triclinic Cd2Mg2S5SeZn2 (P1) / HISS / unit cell volume (Z = 1) 273.8 Å³
Co3NiSi8 (Pm-3m) / hybrid DFT (HSE06) / unit cell volume (12 atoms) 149.6 Å³
orthorhombic ordered Ga0.75Al0.25P0.5Sb0.5 (Amm2) / MACE-MPA-0 (machine-learned potential) / unit cell volume 398.5 Å³ / number of atoms in the cell 16 / volume per atom 24.90 Å³
monoclinic AlAs7Ga6InSb (Cm) / PET-OMAD-S (machine-learned potential) / unit cell volume 770.1 Å³ / number of formula units Z 2
rhombohedral CZr3 (R-3c) / DFT (r2SCAN) / unit cell volume (hexagonal axes, Z = 6) 457.6 Å³
monoclinic AsCsF4O (P21/c) / r2SCAN+rVV10 / unit cell volume (28 atoms) 450.5 Å³ / volume per atom 16.09 Å³
Ba3As6N8O6 (P-3) / SevenNet-0 (machine-learned potential) / unit cell volume 361.7 Å³ / number of atoms in the cell 23
monoclinic HfS3 (P21/m) / DFT (r2SCAN) / unit cell volume 169.7 Å³ / number of atoms in the cell 8
rhombohedral Ag3BO3 (R32) / r2SCAN+rVV10 / unit cell volume (hexagonal axes, 21 atoms) 273.4 Å³
monoclinic Rh2ScZr6 (C2/m) / DFT (r2SCAN) / unit cell volume (18 atoms) 370.8 Å³
BaHo2ZnO5 (Pnma) / B3LYP / unit cell volume (36 atoms) 507.2 Å³ / volume per atom 14.09 Å³
monoclinic Mg14SnTe16 (Cm) / r2SCAN+rVV10 / unit cell volume 2097 Å³ / number of formula units Z 2
orthorhombic Bi2GaHf4Zr2 (Amm2) / DFT (r2SCAN) / unit cell volume (Z = 2) 399.8 Å³
tetragonal Ba4Ga5LiSe12 (P-421c) / BLYP / unit cell volume (Z = 2) 1349 Å³
hexagonal BGe2Ni6 (P-62m) / DFT (r2SCAN) / unit cell volume (9 atoms) 95.76 Å³
orthorhombic Fe2O12W3 / r2SCAN+U / unit cell volume 1142 Å³ / number of formula units Z 4